crystal & space group & method & remark & result & expt. \\
\hline
Au2 O4 P1 Tl1 & I$\bar{4}$2m, tetragonal & r2SCAN & - & crystal density 9.599 g cm⁻³; average nearest-neighbour interatomic distance 1.931 Å; unit-cell parameter a 5.820 Å; lattice constant c 7.081 Å; average Tl-site bond length (18 nearest neighbors) 3.223 Å & - \\
Mg7Sn8GeF48 & R-3 & r2SCAN & - & crystal density 4.00 g cm⁻³; energy relative to the most stable decomposition products 21 meV/atom; E$_{coh}$ per atom 4.39 eV atom⁻¹ & - \\
Al1 C4 N1 Si4 & R3m, rhombohedral & r2SCAN & - & crystal density 3.23 g cm⁻³; energy relative to the most stable decomposition products 25 meV/atom; E$_{coh}$ per atom 6.29 eV atom⁻¹ & - \\
InGaSe3 & Cm & r2SCAN+rVV10 & - & crystal density 5.23 g cm⁻³; energy relative to the most stable decomposition products 25 meV/atom; E$_{coh}$ per atom 3.43 eV atom⁻¹ & - \\
Mn3 P1 Pt1 & P$\bar{4}$m2, tetragonal & PBEsol & - & crystal density 8.391 g cm⁻³; average nearest-neighbour interatomic distance 2.299 Å; unit-cell parameter a 3.988 Å; lattice constant c 4.864 Å; average P-site bond length (6 nearest neighbors) 2.263 Å & - \\
Al1 Cs3 Ga2 Te6 & I$\bar{4}$m2, tetragonal & r2SCAN+rVV10 & - & crystal density 5.12 g cm⁻³; energy relative to the most stable decomposition products 74 meV/atom; E$_{coh}$ per atom 3.12 eV atom⁻¹ & - \\
Fr2RbTaTe4 & I-42m & r2SCAN+rVV10 & elastically unstable & crystal density 5.44 g cm⁻³ & - \\
Bi1 O4 Te1 & Cc, monoclinic & r2SCAN & - & crystal density 7.90 g cm⁻³; energy relative to the most stable decomposition products -17 meV/atom; E$_{coh}$ per atom 3.88 eV atom⁻¹ & - \\
Hg$_{2}$Ru$_{2}$O$_{7}$ pyrochlore & - & r2SCAN & - & crystal density 8.89 g cm⁻³; energy relative to the most stable decomposition products -59 meV/atom; E$_{coh}$ per atom 3.90 eV atom⁻¹ & - \\
Nb8 V1 & I4/mmm, tetragonal & r2SCAN & - & crystal density 8.31 g cm⁻³ & - \\
amorphous GeSiTe (atomic ratio Ge:Si:Te = 22:25:53) & - & r2SCAN+rVV10 & a learned potential made the glass & volumetric mass density 4.72 g cm⁻³ & - \\
europium(II) titanate (EuTiO$_{3}$) & Pm$\bar{3}$m, cubic & r2SCAN & - & crystal density 6.95 g cm⁻³; energy relative to the most stable decomposition products 14 meV/atom; E$_{coh}$ per atom 6.53 eV atom⁻¹ & density = 6.952 g/cm³ (perovskite type, X-ray cell volume) \\
ZrTc4Ge2 & P42/mnm & r2SCAN & - & crystal density 9.45 g cm⁻³; E$_{coh}$ per atom 5.87 eV atom⁻¹; D(E$_{F}$) 0.529 per eV per atom & - \\
B5 Ni1 V3 & Cmcm, orthorhombic & PBEsol & - & crystal density 5.96 g cm⁻³; energy relative to the most stable decomposition products 34 meV/atom; D(E$_{F}$) 0.43 per eV per atom & - \\
Al1 O6 Pt2 & P4$_{2}$/mnm, tetragonal & r2SCAN & - & crystal density 9.32 g cm⁻³; energy relative to the most stable decomposition products -19 meV/atom; E$_{coh}$ per atom 4.91 eV atom⁻¹; D(E$_{F}$) 0.37 per eV per atom & - \\
B2 Fe1 Ti1 & P2$_{1}$/c, monoclinic & r2SCAN & - & crystal density 5.523 g cm⁻³; average nearest-neighbour interatomic distance 1.985 Å; unit-cell parameter a 5.942 Å; b 4.355 Å; lattice constant c 5.824 Å; angle between the a and c axes of the conventional cell 90.30 degrees & - \\